Formula	Space group	System	Method	Remark	Result
GeTe (germanium telluride)	Pnma	-	r2SCAN + spin-orbit coupling	The undoped crystal's own electrons and holes change the coefficient by 10 μV/K or more up to 10¹⁹ per cm³ at 600 K and up to 10²⁰ at 900 K, and the second set's often at heavier doping and lower temperature too. Those values, of which some even have their sign reversed, hang on the gap, and on giving electrons and holes the same relaxation time. r2SCAN usually makes a gap too narrow. HSE06 gives these bands a gap of 0.48 eV	S (undoped, τ ∝ 1/DOS, 300 K) 79 uV/K; S (undoped, τ ∝ 1/DOS, 600 K) -17 uV/K; S (undoped, τ ∝ 1/DOS, 900 K) -56 uV/K
C₂MoV₂	R-3m	-	optB88-vdW	-	theoretical band gap 0.00 eV
AlPt₅	Cmmm	-	r2SCAN meta-GGA	-	intraband plasma frequency 4.77 eV; RMS Fermi velocity 3.97 ×10⁵ m/s; bulk resistivity × electron mean free path 10.2 ×10⁻¹⁶ Ω m²; minimum plasma frequency 4.18 eV; maximum Drude plasma frequency 5.27 eV; ρλ along the most favorable axis 8.68 ×10⁻¹⁶ Ω m²
Na6Mn3Br14	P3	-	HSE06 hybrid DFT	-	theoretical smallest valence-to-conduction band separation at the same k-point 1.33 eV
LaMnN2	Pmmn	-	r2SCAN meta-GGA	-	magnetic moment per atom 0.00 μB/atom
BaInNi₂Sn	P4/nmm	-	r2SCAN meta-GGA	-	formation energy per atom -0.29 eV per atom
Al₂Bi₆Ca₅	Pbam	-	r2SCAN meta-GGA	-	shear modulus of elasticity 22 GPa; E 55 GPa
CuO₆OsYb₂	C2/m	-	r2SCAN+U	-	product of resistivity and electron mean free path along the least favourable axis 118 ×10⁻¹⁶ Ω m²
cubic potassium hexafluorosilicate	Fm-3m	-	r2SCAN meta-GGA	-	magnetic moment per atom 0.00 μB/atom
AsCa₃P	P2₁/c	for T = 300 K	r2SCAN+rVV10	-	median MFP of heat-carrying phonons 21 nm; median velocity of the phonons responsible for heat conduction 2.6 km/s; κ-weighted median phonon relaxation time 7.7 ps
MgPb2S2Se	P-3m1	-	DFT (PBEsol)	-	lowest optical phonon frequency at Γ (imaginary shown as negative) 50.60 cm-1
Heusler GaNi₂V	-	-	optB88-vdW	-	magnetic moment per atom 0.00 μB/atom
SrS₃ (strontium trisulfide)	P-42₁m	-	r2SCAN meta-GGA	-	average QTAIM charge of Sr 1.56 e; average QTAIM charge of S -0.52 e
NiRe₂O₈ (nickel perrhenate)	C2/m	-	r2SCAN+U+rVV10 and HSE06	-	band center of the strongest IR absorption 952 cm-1; band strength A of the most intense IR absorption 1576 km/mol; sum of infrared (IR) band intensities 4791 km/mol; ω_LO,max 1039 cm-1
Au₅Rh	Cm	-	r2SCAN meta-GGA	-	average QTAIM charge of Rh 0.16 e; average QTAIM charge of Au -0.03 e
Ga₄SSeTe₂	R3m	-	rVV10	-	lowest optical phonon frequency at Γ (imaginary shown as negative) 19.99 cm-1